compound & symmetry & system & theory & adsorption energy of atomic carbon at the GGA-RPBE level [eV] & adsorption energy of atomic oxygen at the GGA-RPBE level [eV] & difference in energy of adsorption (C minus O) at the GGA-RPBE level [eV] \\
\hline
MgPtZn2 & I4/mmm & (112) surface, slab: large & RPBE & 3.69 & -0.47 & 4.16 \\